Calculations on a ZrNI/GeBi2Te4 heterobilayer with r²SCAN+rVV10 with HSE06 band edges (remark: this method failed a lab check: barrier for holes) yield an Ev(GeBi2Te4) - Ev(ZrNI) of 0.0706 eV.
With r²SCAN+rVV10 with HSE06 band edges, we obtain for a Sb2Te2Se/Bi2Te3 heterobilayer (remark: this method failed a lab check: barrier for holes) an Ev(Bi2Te3) - Ev(Sb2Te2Se) of -0.461 eV.
Calculations on PbFI on GeH with r²SCAN+rVV10 with HSE06 band edges (remark: this method failed a lab check: barrier for holes) yield an Ev(GeH) - Ev(PbFI) of 1.850 eV.
With r²SCAN+rVV10 with HSE06 band edges, we obtain for a Mg(OH)2/WSSe heterobilayer (remark: this method failed a lab check: barrier for holes) an Ev(WSSe) - Ev(Mg(OH)2) of 0.475 eV.
Calculations on an In2Se3-down/MgPSe3 heterobilayer with r²SCAN+rVV10 with HSE06 band edges (remark: this method failed a lab check: barrier for holes) yield an Ev(MgPSe3) - Ev(In2Se3-down) of -1.10 eV.
With r²SCAN+rVV10 with HSE06 band edges, we obtain for a Sb2Te3/HfSSe heterobilayer (remark: this method failed a lab check: barrier for holes) an Ev(HfSSe) - Ev(Sb2Te3) of -0.911 eV.